First-principles data

HSEsol gives MnNi2 (space group I41/amd) a net moment per formula unit of 5.04 μB. r2SCAN+U gives Zn2CrO4 (space group Fd-3m) a magnetic moment of 0.00 μB/formula unit. DFT-r2SCAN gives Lu2Se (space group P6_3/mmc) a net moment of 1.24 μB per formula unit. r2SCAN+rVV10 gives KAgI2 (space group Pna2_1) a magnetic moment per formula unit of 0.00 μB. r2SCAN+rVV10 gives Bi3GaS6 (space group Cmc2_1) a net moment per formula unit of 0.00 μB. MVS predicts that IrCr2PO8 (space group Cmmm) (remark: doubtful; another spin order may be lower) has a total spin moment of 4.00 μB/formula unit. PBE+D3(BJ) gives VMoS4 (space group P-6m2) a total spin moment of 0.78 μB per formula unit. DFT-PBE predicts that CaF2 (space group I41/amd) has a net moment of 0.00 μB/formula unit. r2SCANh predicts that CuTaSe2 (space group P63mc) has a total magnetic moment of 0.00 μB/formula unit. DFT-r2SCAN gives CaMnSe2 (space group R-3m) a magnetic moment per formula unit of 0.00 μB. vdW-DF3-opt2 gives Na2Ti2Sb2O (space group I4/mmm) a magnetic moment of 0.00 μB/formula unit. r2SCAN+rVV10 gives GeSi2O6 (space group Pbcn) a magnetic moment of 0.00 μB per formula unit. r2SCAN+rVV10 predicts that TlCrSn2S6 (space group P-31m) has a net moment per formula unit of 0.00 μB. PBE+U predicts that Cs2CuMn3F12 (space group R-3m) (remark: another spin order may be lower) has a magnetic moment of 12.01 μB/formula unit. DFT-r2SCAN gives Cu3FeS4 (space group I-42m) a net magnetic moment of 3.05 μB/formula unit. DFT-r2SCAN gives Li2In3AlGe2Sb2 (space group C2) a net moment of 0.00 μB/formula unit. DFT-HSE06 predicts that Co2Pt (space group C2/m) has a net moment per formula unit of 4.57 μB. DFT-r2SCAN gives TiMn2As (space group Cmcm) a total spin moment of 0.00 μB per formula unit. DFT-r2SCAN predicts that Sm2B4O9 (space group P-1) (remark: 4f moments left out) has a magnetic moment per formula unit of 0.00 μB. r2SCAN+rVV10 gives FrAgPaS3 (space group Cmcm) a net moment of 0.00 μB per formula unit. DFT-r2SCAN gives W3Fe (space group Fm-3m) (remark: not the ground state) a total magnetic moment per formula unit of 2.15 μB. r2SCAN+rVV10 predicts that TlAcS2 (space group P4/mmm) has a net moment of 0.00 μB/formula unit. r2SCANh gives Y8AuIn7O24 (space group P-1) a net magnetic moment of 0.00 μB per formula unit. DFT-r2SCAN predicts that AuSbO4 (space group P2_1/m) has a total magnetic moment of 0.00 μB per formula unit. r2SCAN+rVV10 predicts that Ba5Sb2P (space group C2/c) (remark: the magnetic order is undecided) has a net moment per formula unit of 0.99 μB. r2SCAN+D4 predicts that orthoferrite YbFeO3 (space group Pnma) (remark: in its own antiferromagnetic order) has a magnetic moment per formula unit of 0.00 μB. DFT-r2SCAN predicts that MnRu2S6 (space group Pnnm) has a net moment of 0.00 μB per formula unit. r2SCAN+rVV10 gives CsBiTe2 (space group R-3m) a magnetic moment per formula unit of 0.00 μB. r2SCAN+U+rVV10 gives CsZnFe2Cl8 (space group C2/m) a magnetic moment of 9.0 μB/formula unit. r2SCAN+rVV10 gives CuSn2O3 (space group P2_1/c) a total spin moment per formula unit of 0.00 μB. r2SCAN+rVV10 gives PbSb2Te4 (space group R-3m) a total magnetic moment of 0.00 μB/formula unit. DFT-r2SCAN gives Ba3Ti4V2O15 (space group C2) (remark: another spin order may be lower) a net moment of 1.99 μB/formula unit.